Task: estimate the r²SCAN result for MnCo2 in Cmcm.
Answer: spectral position of the reflectivity minimum 460 nm and dip reflectance 51 %